CeGd2TaO7 [Cmcm] by r2SCAN+U => field gradient Vzz (Gd) -17.6 ×10²¹ V/m², field gradient's asymmetry (Gd) 0.90, quadrupole coupling size (Gd) 540 MHz, highest NQR line (Gd) 304 MHz, field gradient Vzz (Ta) 28.5 ×10²¹ V/m², field gradient's asymmetry (Ta) 0.35
MgNiFeRuO$_{6}$ [R3] by r²SCAN => bulk modulus 184 GPa
BaSi$_{6}$ON$_{8}$ [Imm2], F substituting for O by HSE (remark: further charges may be stable) => transition level above valence band (+1/-1) 3.46 eV, transition level below conduction band (+1/-1) 2.17 eV
Ce$_{6}$Mg$_{23}$C [Fm$\bar{3}$m] by r²SCAN => reflectance (450 nm) 66 %, reflectance (550 nm) 62 %, reflectance (633 nm) 65 %, reflectance (650 nm) 66 %
ScMg$_{2}$Pd$_{2}$ [C2/m] by r²SCAN => bulk modulus 89 GPa
Ta$_{6}$MoIr [I4/mmm] by r²SCAN => field gradient Vzz (Mo) -12.5 ×10²¹ V/m², field gradient's asymmetry (Mo) 0.00, quadrupole coupling size (Mo) 6.63 MHz, highest NQR line (Mo) 1.99 MHz
Ti$_{5}$Cu$_{6}$Al [Immm] by HSE => volume 14 Å³/atom
AgZn$_{7}$Al$_{4}$ [P$\bar{3}$m1] by r²SCAN => mean Bader charge (Ag) -0.18 e, mean Bader charge (Zn) -0.30 e, mean Bader charge (Al) 0.57 e